Calculated properties

GaCoFeCr (space group F4̄3m) | MACE-MPA-0 (machine-learned potential) | unit cell volume: 188.9 Å³ | number of formula units Z: 4
MgIn3 (space group Pm-3m) | r2SCAN+rVV10 | volume of the conventional unit cell (Z = 1): 95.52 Å³
ZnCdTe₂ (space group R3m) | r2SCAN+rVV10 | volume of the conventional unit cell (hexagonal axes): 375.6 Å³ | number of formula units Z: 3 | volume per atom: 31.30 Å³
Pt₂NI (space group P4̄m2) | PET-OMAD-S (machine-learned potential) (remark: doubtful: it relaxed to a cell whose proportions differ from the given one's by over 8%) | unit cell volume (4 atoms): 72.92 Å³
Ca4La3YIr4Zn4 (space group C2) | PBEsol | unit-cell volume (32 atoms): 746.0 Å³
SrO4Br2 (space group Ccce) | BLYP+D3(BJ) | unit cell volume (28 atoms): 483.5 Å³
Mo₃VSSe₇ (space group Pm) | r2SCAN+D3(BJ) | unit cell volume (Z = 1): 239.4 Å³ | volume per atom: 19.95 Å³
MnCoNiAl (space group F-43m) | WC | unit cell volume (Z = 4): 185.4 Å³
MnCaTe₂O₈ (space group C2/m) | optB88-vdW | volume of the conventional unit cell: 338.3 Å³ | number of formula units Z: 2 | volume per atom: 14.10 Å³
Ta₂HfY₂Ge₄ (space group P4₁) | r²SCAN | unit-cell volume: 690.1 Å³ | number of formula units Z: 4 | volume per atom: 19.17 Å³
Mo₂MgCuN₃ (space group Pm) | r²SCAN | volume of the unit cell: 715.4 Å³ | number of formula units Z: 10
Sr2HgO2Br2 (space group C2/m) | MACE-MPA-0 (machine-learned potential) | cell volume (Z = 2): 342.4 Å³
NdTeCl (space group P4/nmm) | PBE | unit cell volume (Z = 2): 165.8 Å³
YbGeN2 (space group I-42d) | r2SCAN+rVV10 | volume of the unit cell: 208.0 Å³ | number of formula units Z: 4
rock-salt hafnium mononitride | r²SCAN | cell volume V: 91.84 Å³ | number of formula units Z: 4 | volume per atom: 11.48 Å³
Ti₂HfN (space group P6₃/mmc) | r²SCAN | volume of the conventional unit cell (Z = 2): 117.8 Å³ | volume per atom: 14.73 Å³